Calculated properties

Crystal  Symmetry  Theory  Remark  Surface energy σ [J m-2]
La₁₆TbIr₁₅O₄₈(100) slab  P1  r²SCAN  may be polar  1.4